We ran r2SCAN+rVV10 with HSE06 band edges on an oxygen dopant on a chlorine site (OCl) in barium hexachloroplatinate (No. 15) (site (0.2, 0.49, 0.5), multiplicity 8, Wyckoff letter f) and found that its ZPL position for hole capture by a center of charge -1 is 2.15 eV, its dFC (hole capture, initial charge state -1) is 0.71 eV, its average phonon energy ⟨ħω⟩ for hole trapping at a defect of charge -1 is 31 meV, its Huang–Rhys factor (lower bound) for hole capture in the -1 charge state is 22.8, its classical energy barrier for hole capture by multiphonon emission at charge -1 is 0.72 eV and its photoluminescence peak energy for radiative recombination of a valence-band hole with the defect in charge state -1 is 1.44 eV.